Computed values

crystal & symmetry & theory & remark & result \\
\hline
ilmenite NaSbO$_{3}$ & R-3 & r²SCAN & - & static dielectric constant ε$_{0}$ 7.4 \\
Ba$_{2}$Pt$_{2}$Sb & C2/c & r2SCAN+rVV10 & - & smallest platinum–platinum separation d$_{min}$ 2.74 Å; shortest Pt–Sb distance 2.76 Å; shortest Ba–Pt distance 3.24 Å \\
ScNi$_{2}$Ge$_{3}$ & I4/mmm & r²SCAN & - & D$_{calc}$ 6.80 g/cc; energy relative to competing phases 31 meV atom⁻¹; cohesive energy 4.66 eV atom⁻¹; density of states at the Fermi energy 0.48 per eV per atom \\
Co$_{3}$B$_{7}$O$_{13}$I & R3c & r2SCAN+U & - & compression modulus 155 GPa \\
Pt2NiAgAl8 & P2/m & MACE-MPA-0 (machine-learned potential) & - & average volume per atom 14.8 Å^3/atom \\
Li4NH & I41/a & HSE06 & - & calculated band gap 3.01 eV \\
LaSn$_{3}$/3C-SiC (100) & - & r2SCAN with HSE06 band edges & this method failed its lab check & Schottky barrier to the conduction band 0.15 eV; Schottky barrier to the valence band 2.07 eV \\
Ba2PuHfO6 & R-3 & r2SCAN+U & - & distance to the convex hull 17 meV atom⁻¹; D$_{calc}$ 8.36 g/cc \\